## NaMn3O6 in C2/m
LDA+U results
net magnetic moment: 10.0 μB per formula unit

## Y2CrO6 in P42/nnm
r²SCAN results
net magnetic moment: 0.00 μB per formula unit

## CsCaMnCl6 in C2
LDA results
net magnetic moment: 4.00 μB per formula unit

## ScSn2Bi3 in P4/nmm
r²SCAN+rVV10 results
net magnetic moment: 0.00 μB per formula unit

## K6O in P-3m1
r²SCAN results
net magnetic moment: 0.00 μB per formula unit

## MgZr8 in I4/mmm
r²SCAN results
net magnetic moment: 0.00 μB per formula unit

## MoRu2Co in P-6m2
GGA-PBEsol results
remark: another spin order may be lower
net magnetic moment: 1.31 μB per formula unit

## CoSb2O6 in P42/mnm
revPBE results
remark: in its own antiferromagnetic order
net magnetic moment: 0.00 μB per formula unit